First-principles data

Cs3Sb2Br9 [P-3m1]
functional: PBE0
volume of the unit cell (14 atoms): 561.7 Å³

KRbSe [F-43m]
functional: SevenNet-0 (machine-learned potential)
volume of the unit cell (12 atoms): 502.0 Å³

gallium aluminum oxide (GaAl3O6) [R3]
functional: CHGNet 0.3.0 (machine-learned potential)
cell volume (hexagonal axes): 271.0 Å³
number of formula units Z: 3

MgHgSn2As2P2 [C2]
functional: HSEsol
conventional cell volume (16 atoms): 413.0 Å³

plutonium ruthenium fluoride (PuRuF6) [P-1]
functional: DFT (r2SCAN)
cell volume V: 110.7 Å³
number of atoms in the cell: 8

strontium niobium oxide (SrNbO3) [Imma]
functional: DFT (r2SCAN)
cell volume: 262.0 Å³
number of formula units Z: 4

intermetallic Sc3NiPt2Sn3 [P-62m]
functional: DFT (r2SCAN)
cell volume: 168.1 Å³
number of atoms in the cell: 9

titanium indium nitride (Ti3InN) [R-3m]
functional: SevenNet-0 (machine-learned potential)
unit cell volume (hexagonal axes, 15 atoms): 222.7 Å³
volume per atom: 14.85 Å³